First-principles data

Cᵢ in Hf₂Ti₃Si₄ [P2₁/c, monoclinic] was studied in r2SCAN meta-GGA, where its E_bind (single C interstitial) equals -0.97 eV, its volume change on inserting one C atom equals 4.3 Å3 and its C-induced change in net cell magnetic moment (one atom added) equals 0.00 μB.
Within BEEF-vdW, Cᵢ in HfPd₆Sn [P4/mmm, tetragonal] is found to have an E_bind (single C interstitial) of -2.67 eV, a volume change on inserting one C atom of 10.0 Å3 and a C-induced change in net cell magnetic moment (one atom added) of 0.00 μB.